Simulation summary

Compound, Space group, Theory, Result
ZrCoP, "Pnma, No. 62", DFT-r2SCAN, elastic constant (C44) 139 GPa; elastic constant (C55) 124 GPa; elastic constant (C66) 148 GPa
LaSb₃S₆, "P2₁/m, No. 11", r2SCAN+rVV10, elastic constant (C11) 48.2 GPa; elastic constant (C12) 25.8 GPa; elastic constant (C13) 19.1 GPa; elastic constant (C22) 95.0 GPa; elastic constant (C23) 22.9 GPa; elastic constant (C33) 44.2 GPa
Ag₂Se₂O₇, "P-1, No. 2", DFT-r2SCAN, elastic constant (C24) -1.5 GPa; elastic constant (C25) -1.8 GPa; elastic constant (C26) -7.3 GPa; elastic constant (C34) 11.5 GPa; elastic constant (C35) -4.1 GPa; elastic constant (C36) -1.3 GPa
Zn2HfF8, C2/m, DFT-r2SCAN, elastic constant (C11) 138 GPa; elastic constant (C12) 41.9 GPa; elastic constant (C13) 58.7 GPa; elastic constant (C22) 182 GPa; elastic constant (C23) 47.7 GPa; elastic constant (C33) 100 GPa
Ru₂Al₉, "P2₁/c, No. 14", DFT-r2SCAN, elastic constant (C11) 154 GPa; elastic constant (C12) 96.5 GPa; elastic constant (C13) 58.7 GPa; elastic constant (C22) 183 GPa; elastic constant (C23) 73.0 GPa; elastic constant (C33) 161 GPa
B2 IrAl, -, DFT-r2SCAN, elastic constant (C11) 406 GPa; elastic constant (C12) 176 GPa; elastic constant (C44) 143 GPa
Pb₂EuI₆, "R-3m, No. 166", r2SCAN+rVV10, elastic constant (C11) 27.1 GPa; elastic constant (C12) 9.2 GPa; elastic constant (C13) 8.9 GPa; elastic constant (C33) 18.5 GPa; elastic constant (C44) 6.1 GPa; elastic constant (C14) -2.2 GPa
Nb4MoGe3, I4/mcm, DFT-r2SCAN, elastic constant (C11) 368 GPa; elastic constant (C12) 141 GPa; elastic constant (C13) 109 GPa; elastic constant (C33) 354 GPa; elastic constant (C44) 89.1 GPa; elastic constant (C66) 114 GPa
Hf₃ZrC₂S₂, "P3m1, No. 156", DFT-r2SCAN, elastic constant (C11) 331 GPa; elastic constant (C12) 90.6 GPa; elastic constant (C13) 109 GPa; elastic constant (C33) 347 GPa; elastic constant (C44) 148 GPa; elastic constant (C14) -1.1 GPa
Sc₃Ir₄Si₄, "Immm, No. 71", DFT-r2SCAN, elastic constant (C11) 273 GPa; elastic constant (C12) 137 GPa; elastic constant (C13) 132 GPa; elastic constant (C22) 368 GPa; elastic constant (C23) 109 GPa; elastic constant (C33) 373 GPa
TaVB, "Pnma, No. 62", DFT-r2SCAN, elastic constant (C11) 477 GPa; elastic constant (C12) 179 GPa; elastic constant (C13) 122 GPa; elastic constant (C22) 467 GPa; elastic constant (C23) 151 GPa; elastic constant (C33) 506 GPa
MnHf₄N₅, "I4/m, No. 87", DFT-r2SCAN, elastic constant (C11) 492 GPa; elastic constant (C12) 146 GPa; elastic constant (C13) 128 GPa; elastic constant (C33) 547 GPa; elastic constant (C44) 144 GPa; elastic constant (C66) 163 GPa
Ba₆PS₂I₃, "C2/m, No. 12", r2SCAN+rVV10, elastic constant (C44) 27.5 GPa; elastic constant (C55) 27.6 GPa; elastic constant (C66) 19.7 GPa; elastic constant (C15) -13.1 GPa; elastic constant (C25) 12.8 GPa; elastic constant (C35) -0.3 GPa
Sc₃Bi₂Se, "C2/m, No. 12", r2SCAN+rVV10, elastic constant (C46) 18.3 GPa
Ti2Pd3Cu4, C2/m, DFT-r2SCAN, elastic constant (C46) -9.5 GPa
CoMnP2O7, P1, r2SCAN+U, elastic constant (C44) 67.7 GPa; elastic constant (C55) 70.1 GPa; elastic constant (C66) 72.4 GPa; elastic constant (C14) -4.2 GPa; elastic constant (C15) 5.1 GPa; elastic constant (C16) 3.6 GPa